Simulation summary

MoPt3Si4 in Pnma / r2SCAN meta-GGA / minimum directional plasma frequency: 2.05 eV / plasma frequency maximized over polarization directions: 3.86 eV / intraband plasma frequency for a-axis polarisation: 3.11 eV / b-axis plasma frequency: 3.86 eV / ωp,c: 2.05 eV / root-mean-square Fermi speed ⟨v_F²⟩^(1/2): 5.26 10⁵ m/s